Computed values

SnMgSb₂ (space group R3m) by DFT-r2SCAN → cell volume V (hexagonal axes, Z = 3) 417.5 Å³